Simulation summary

C6H20N6O8Pt in P-1 / r²SCAN+rVV10 / energy above the ground-state hull: 391 meV/atom / cohesive energy Ec: 4.01 eV atom⁻¹ / density: 2.26 g/cc / SOC-corrected formation energy: -0.332 eV atom⁻¹
Cs2PbMnCl6 in Fm-3m / r²SCAN+U+rVV10 / energy above the ground-state hull: 8 meV/atom / density: 4.03 g/cc / SOC-corrected formation energy: -1.837 eV atom⁻¹
La4NiPd in P4/mcc / r2SCAN meta-GGA / energy above the ground-state hull: 79 meV/atom / cohesive energy Ec: 4.40 eV atom⁻¹ / density: 7.08 g/cc
monoclinic Na2Lu(CO3)2F in C2/c, no. 15 / r2SCAN meta-GGA / energy above the ground-state hull: 16 meV/atom / cohesive energy Ec: 5.67 eV atom⁻¹ / density: 4.10 g/cc
rhombohedral Li8OBr3Cl3 in R-3m, no. 166 / r2SCAN meta-GGA / energy above the ground-state hull: 36 meV/atom / cohesive energy Ec: 3.44 eV atom⁻¹ / density: 2.52 g/cc
monoclinic K4Sr2TiP4 in Cc, no. 9 / r²SCAN+rVV10 / energy above the ground-state hull: 0.0 meV/atom / cohesive energy Ec: 3.36 eV atom⁻¹ / density: 2.56 g/cc
tetragonal Li2HfZrRh2Ge2 in P-4m2, no. 115 / r2SCAN meta-GGA / energy above the ground-state hull: 0.0 meV/atom / cohesive energy Ec: 5.02 eV atom⁻¹ / density: 8.82 g/cc / SOC-corrected formation energy: -0.792 eV atom⁻¹
tetragonal ordered Mg0.25Hg0.75Te in I-42m, no. 121 / r²SCAN+rVV10 / energy above the ground-state hull: 13 meV/atom / cohesive energy Ec: 2.12 eV atom⁻¹ / density: 6.86 g/cc / SOC-corrected formation energy: -0.376 eV atom⁻¹
Cs3Ti2Cl9 in P63/mmc / r²SCAN+U+rVV10 / energy above the ground-state hull: 0.0 meV/atom / density: 3.35 g/cc
monoclinic C14H18Ag2Br4N2 in P2_1/c, no. 14 / r²SCAN+rVV10 / energy above the ground-state hull: 157 meV/atom / cohesive energy Ec: 4.44 eV atom⁻¹ / density: 2.57 g/cc
monoclinic Ca2TiO(PO4)2 in Cc, no. 9 / r2SCAN meta-GGA / energy above the ground-state hull: 10 meV/atom / cohesive energy Ec: 6.00 eV atom⁻¹ / density: 3.47 g/cc
monoclinic AgMn6(P3O10)(P2O7)2 in P2_1/m, no. 11 / r²SCAN+U / energy above the ground-state hull: 0.0 meV/atom / density: 3.83 g/cc
monoclinic K4Ge(P2S6)2 in C2/c, no. 15 / r²SCAN+rVV10 / energy above the ground-state hull: 0.0 meV/atom / cohesive energy Ec: 3.60 eV atom⁻¹ / density: 2.30 g/cc [measured: K4Ge(P2S6)2 (monoclinic): density 2.251 g/cm³ (single crystal, calculated from X-ray cell)]
orthorhombic FrCrF5 in Pnma, no. 62 / r²SCAN+U / energy above the ground-state hull: 0.0 meV/atom / density: 4.92 g/cc / SOC-corrected formation energy: -2.872 eV atom⁻¹
Sr3AlSb3 in Pnma / r²SCAN+rVV10 / energy above the ground-state hull: 12 meV/atom / cohesive energy Ec: 3.63 eV atom⁻¹ / density: 4.67 g/cc / SOC-corrected formation energy: -1.065 eV atom⁻¹ [measured: Sr3AlSb3 (orthorhombic, Cmce): density 4.58 g/cm³ (X-ray density)]
CdFeCl4 in I-4 / r²SCAN+U+rVV10 / energy above the ground-state hull: 110 meV/atom / density: 3.20 g/cc